DFT results

compound, space group, case, functional, result
triclinic Bi2Au5F21, P-1, -, r²SCAN, conduction-band effective mass at 16° from the c axis 1.3 m_0; conduction-band effective mass at 20° to the b direction 3.7 m_0; conduction-band effective mass 13° off the bc-plane normal 8.0 m_0
monoclinic EuAl3(BO3)4 (europium aluminium borate), C2, "(001) slab, O termination above O and Al, from the bulk band edges", HSE, valence band maximum below the vacuum level 9.19 eV
tetragonal FeCo5Al4, P4/mmm, (110) slab, r²SCAN, WF 4.92 eV
orthorhombic Zr2CuSi4, Cmcm, -, r²SCAN, volume 16.0 Å^3/atom